Computed values

europium thioaluminate [Cccm, #66] / DFT (r2SCAN) / √⟨u²⟩ per Cartesian component for Eu at 0 K: 0.041 Å / √⟨u²⟩ per Cartesian component for Al at 0 K: 0.052 Å / √⟨u²⟩ per Cartesian component for S at 0 K: 0.053 Å